Simulation summary

Within DFT (r2SCAN), Eu2(CO3)3 [C2] is found to have an opposite-spin valence band edge below the VBM of 0.42 eV and an onset of opposite-spin states above the bottom of the conduction band of 4.00 eV.
Within r2SCAN+U, Ba₂FeNbO₆ [P3̄m1] is found to have an opposite-spin valence band edge below the VBM of 0.07 eV and an onset of opposite-spin states above the bottom of the conduction band of 0.26 eV.
Within r2SCAN+U, Pu₂O(AsO₄)₂ [C222₁] is found to have an opposite-spin valence band edge below the VBM of 1.16 eV and an onset of opposite-spin states above the bottom of the conduction band of 1.18 eV.
Within r2SCAN+U, Gd₂V₂O₇ [P1̄] is found to have an opposite-spin valence band edge below the VBM of 2.51 eV and an onset of opposite-spin states above the bottom of the conduction band of 0.63 eV.
Within r2SCAN+U, Ba₂VO(PO₄)₂ [C2/c] is found to have an opposite-spin valence band edge below the VBM of 1.33 eV and an onset of opposite-spin states above the bottom of the conduction band of 0.72 eV.
Within r2SCAN+U, CuFeCrO₄ [P4₁22] is found to have an opposite-spin valence band edge below the VBM of 0.33 eV and an onset of opposite-spin states above the bottom of the conduction band of 0.91 eV.
Rb₃WF₈ [Cmc2₁] was studied in r2SCAN+U, where its opposite-spin valence band edge below the VBM equals 1.18 eV and its onset of opposite-spin states above the bottom of the conduction band equals 0.59 eV.
VPO₄·H₂O [C2/c] was studied in r2SCAN+U, where its opposite-spin valence band edge below the VBM equals 1.47 eV and its onset of opposite-spin states above the bottom of the conduction band equals 1.30 eV.
Within r2SCAN+U+rVV10, Mn₃Ge₅Br₁₆ [Cm] is found to have an opposite-spin valence band edge below the VBM of 0.00 eV and an onset of opposite-spin states above the bottom of the conduction band of 0.00 eV.
Within r2SCAN+U, Cs₃Ba₂PuO₆ [C2/m] is found to have an opposite-spin valence band edge below the VBM of 0.75 eV and an onset of opposite-spin states above the bottom of the conduction band of 0.39 eV.
CsTlNiBr₆ [P312] was studied in r2SCAN+U+rVV10, where its opposite-spin valence band edge below the VBM equals 0.14 eV and its onset of opposite-spin states above the bottom of the conduction band equals 0.04 eV.
Ca₃Co₂Si₄O₁₄ [C2/c] was studied in r2SCAN+U, where its opposite-spin valence band edge below the VBM equals 0.32 eV and its onset of opposite-spin states above the bottom of the conduction band equals 0.14 eV.
Li₃Pu₂TiS₆ [C2/m] was studied in DFT (r2SCAN), where its opposite-spin valence band edge below the VBM equals 1.87 eV and its onset of opposite-spin states above the bottom of the conduction band equals 0.55 eV.
Na₂LiGdI₆ [C2] was studied in r2SCAN+rVV10, where its opposite-spin valence band edge below the VBM equals 0.08 eV and its onset of opposite-spin states above the bottom of the conduction band equals 0.77 eV.
La₇Mo₇O₃₀ [R3̄] was studied in r2SCAN+U, where its opposite-spin valence band edge below the VBM equals 1.76 eV and its onset of opposite-spin states above the bottom of the conduction band equals 0.11 eV.
Within r2SCAN+rVV10, Rb₄EuBr₆ [R3̄c] is found to have an opposite-spin valence band edge below the VBM of 3.78 eV and an onset of opposite-spin states above the bottom of the conduction band of 0.06 eV.